Calculations on rhombohedral Cd2YAsO6 (space group R3) with r²SCAN yield an effective mass of electrons of 0.30 m0.
Calculations on triclinic C15H9BrCl2O (space group P-1) with r2SCAN+rVV10 yield an effective mass of electrons of 5.70 m0.
With r2SCAN+U+rVV10, we obtain for (NH4)2Fe3(P2O7)2·2H2O (space group P21/c) an effective mass of electrons of 45.00 m0.
Calculations on MoSbO5 (space group P21/c) with r2SCAN+U yield an effective mass of electrons of 2.90 m0.
With r2SCAN+rVV10, we obtain for monoclinic GaPbBrCl2 (space group P2_1/m) an effective mass of electrons of 0.55 m0.
Calculations on rhombohedral UHoCa2O6 (space group R3) with r2SCAN+U yield an effective mass of electrons of 6.60 m0.
With TASK, we obtain for monoclinic In2RbCsI6 (space group Cm) (remark: doubtful) an effective mass of electrons of 1.99 m0.
With r2SCAN+rVV10, we obtain for orthorhombic C5H6AgN3O2 (space group Fdd2) an effective mass of electrons of 4.40 m0.
With r²SCAN, we obtain for BaTiF6 (space group Fm-3m) an effective mass of electrons of 9.30 m0.
With r²SCAN, we obtain for tetragonal AmFr3F8 (space group I4/mmm) an effective mass of electrons of 22.00 m0.
Calculations on tetragonal Be3Hg2S4Se (space group I-4m2) with GGA-PBEsol yield an effective mass of electrons of 0.18 m0.
Calculations on monoclinic RhCa2K3O6 (space group C2/m) with r²SCAN yield an effective mass of electrons of 7.40 m0.
Calculations on monoclinic CrIn2ZnCl6 (space group Cm) with r2SCAN+U+rVV10 yield an effective mass of electrons of 3.30 m0.
Calculations on orthorhombic Rb2O2 (rubidium peroxide) (space group Immm) with r²SCAN yield an effective mass of electrons of 0.71 m0.
With r2SCAN+rVV10, we obtain for monoclinic Np2MgCs2S6 (space group C2/m) an effective mass of electrons of 7.50 m0.
Calculations on monoclinic HgRaF4 (space group C2/c) with r²SCAN yield an effective mass of electrons of 0.61 m0.
Calculations on triclinic (C4H10O2N)Cl·H2O (space group P1) with r2SCAN+rVV10 yield an effective mass of electrons of 10.00 m0.
With r²SCAN, we obtain for a two-dimensional structure of monoclinic CrPS3Te (space group C2/m) (2-layer-thick film) an effective mass of electrons of 0.42 m0.
Calculations on trigonal PbSrLi2Sb2 (space group P-3m1) with r2SCAN+rVV10 yield an effective mass of electrons of 0.20 m0.
With r2SCAN+D3(BJ), we obtain for triclinic C4H5N3O5 (space group P-1) ((001)-plane biaxial strain: -3.6%) (remark: doubtful) an effective mass of electrons of 5.29 m0.
With LMBJ, we obtain for CaGa2P2O7 (space group R32) an effective mass of electrons of 2.90 m0.
With r2SCAN+rVV10, we obtain for orthorhombic CdGdKTe3 (space group Cmcm) an effective mass of electrons of 37.00 m0.
With r²SCAN, we obtain for CsAgSe (space group Cmcm) an effective mass of electrons of 0.47 m0.
Calculations on triclinic C8H6N2O2S4 (space group P-1) (6 GPa) with rVV10 yield an effective mass of electrons of 0.43 m0.